Simulation summary

Nd2GeO5 (space group P2_1/c)
functional: r²SCAN
calculated density: 6.30 g/cm³
decomposition energy (negative if stable): -16 meV per atom
measured: Nd2GeO5 (phase not stated): density 6.55 g/cm³

MgZrPdAg (space group F-43m)
functional: r²SCAN
calculated density: 7.561 g/cm³
average nearest-neighbor distance: 2.865 Å
lattice constant a: 6.617 Å
average distance from the Pd site to its 8 nearest neighbors: 2.865 Å

K2NiF4-type Ba2ZrS4
functional: r²SCAN
calculated density: 4.16 g/cm³
decomposition energy (negative if stable): -4 meV per atom

BiCuO2 (space group Immm)
functional: r²SCAN
remark: elastically unstable
calculated density: 7.67 g/cm³

La11Mg9Ag4 (space group Cmmm)
functional: r²SCAN
calculated density: 5.08 g/cm³
decomposition energy (negative if stable): 13 meV per atom
cohesive energy Ec: 3.10 eV atom⁻¹
N(EF): 0.92 per eV per atom

Sc6Fe2In (space group Immm)
functional: r²SCAN
calculated density: 4.36 g/cm³
decomposition energy (negative if stable): 56 meV per atom
cohesive energy Ec: 4.16 eV atom⁻¹
N(EF): 0.82 per eV per atom

amorphous Zr0.45Ti0.27Ta0.21Lu0.07O2.07
functional: r2SCAN+rVV10
remark: a learned potential made the glass
mass density (ρ): 6.05 g/cm³

Zn2InO4 (space group P-1)
functional: r²SCAN
calculated density: 5.66 g/cm³
decomposition energy (negative if stable): 76 meV per atom
cohesive energy Ec: 3.91 eV atom⁻¹

Hf2Ta4C5 (space group C2)
functional: r²SCAN
calculated density: 13.79 g/cm³
decomposition energy (negative if stable): 19 meV per atom
cohesive energy Ec: 8.36 eV atom⁻¹
N(EF): 0.14 per eV per atom

NaV2O5 (space group Pmmn)
functional: r2SCAN+U
calculated density: 3.49 g/cm³
measured: NaV2O5 (α', Pmn21): density 3.47 g/cm³ (X-ray density from lattice constants)

Na6SiO4(O2)2 (space group P2_1/m)
functional: r²SCAN
calculated density: 2.39 g/cm³
decomposition energy (negative if stable): 94 meV per atom
cohesive energy Ec: 3.87 eV atom⁻¹

Fr2Na3Cl5 (space group C2/m)
functional: r²SCAN
calculated density: 3.690 g/cm³
average nearest-neighbor distance: 2.907 Å
lattice constant a: 15.45 Å
unit-cell parameter b: 4.490 Å
lattice parameter c: 10.93 Å
interaxial angle β in the conventional cell: 124.7 degrees